Calculated properties

## LiCu2TaSeS3 in Ima2
MACE-MPA-0 (machine-learned potential) results
volume per atom: 24 Å^3/atom